We ran r²SCAN+rVV10 on amorphous Si0.59B0.41Ox (remark: a learned potential made the glass; the cells have voids) and found that its longitudinal speed of sound is 4.87 km s⁻¹ and its shear wave velocity is 2.93 km s⁻¹. In experiments on W (Im-3m), the longitudinal speed of sound is 5410 m/s, the transverse speed of sound is 2890 m/s (298 K, annealed) and the Debye temperature is 310 K (3-layer polytype, calorimetric, Debye curve fitted where Cm = half of 3R). When W (Im-3m) is calculated with LAK, the longitudinal sound speed is 5.29 km s⁻¹, the shear wave velocity is 2.94 km s⁻¹ and the Debye temperature θD is 383 K. When amorphous Si89B11 oxynitride with 10% N is calculated with r²SCAN+rVV10 (remark: a learned potential made the glass; the cells have voids), the longitudinal speed of sound is 6.27 km s⁻¹ and the shear wave velocity is 3.77 km s⁻¹.